Calculated properties

CaIrIn4 [Pmma]
functional: DFT-PBEsol
unit cell volume: 271.9 Å³
number of formula units Z: 2

CsAlTi2O6 [I4_1/a]
functional: r²SCAN+rVV10
unit cell volume (Z = 16): 2917 Å³

rocksalt hafnium carbide
functional: DFT-PBE
unit cell volume: 100.8 Å³
number of formula units Z: 4

Li2B4O7 [I41cd]
functional: DFT (r2SCAN)
unit cell volume (104 atoms): 933.9 Å³
volume per atom: 8.980 Å³

MgCu2Se2 [P-3m1]
functional: SevenNet-0 (machine-learned potential)
unit cell volume: 90.34 Å³
number of formula units Z: 1

Lu4SnC2Bi [P-6m2]
functional: DFT (r2SCAN)
unit cell volume (Z = 1): 165.6 Å³
volume per atom: 20.70 Å³

CdBe2ZnS4 [P3m1]
functional: DFT-PBEsol
unit cell volume (8 atoms): 142.8 Å³

TiAgIn [C2/m]
functional: DFT-PBEsol
unit cell volume (12 atoms): 216.2 Å³

RbAuGeSe3 [C2/m]
functional: r²SCAN+rVV10
unit cell volume (24 atoms): 729.4 Å³

AuAsTe [Cm]
functional: PET-OMAD-S (machine-learned potential)
unit cell volume (6 atoms): 139.6 Å³

PbSnHfTiO6 [F-43m]
functional: DFT-PBEsol
unit cell volume: 513.1 Å³
number of atoms in the cell: 40

Zr3PtAl3Ge2 [P-62m]
functional: AM05
unit cell volume: 154.9 Å³
number of formula units Z: 1

BaSrRu2O6 [Imm2]
functional: MACE-MPA-0 (machine-learned potential)
unit cell volume: 260.2 Å³
number of formula units Z: 2

CuAu4 [I4/m]
functional: DFT (r2SCAN)
unit cell volume: 165.2 Å³
number of formula units Z: 2
volume per atom: 16.52 Å³

Nb3MoRu2 [P4/mmm]
functional: PET-OMAD-S (machine-learned potential)
unit cell volume (Z = 1): 94.55 Å³
volume per atom: 15.76 Å³

K2NiO3 [C2/c]
functional: DFT (r2SCAN)
unit cell volume: 356.4 Å³
number of atoms in the cell: 24
volume per atom: 14.85 Å³